Simulation summary

DFT-r2SCAN gives Ir<sub>3</sub>Ba on amorphous HfO<sub>2</sub> (remark: a learned potential made the glass) a Φ<sub>m</sub>,vac (separated metal slab) of 2.374 eV and an unrelaxed work of separation of 2.137 J/m².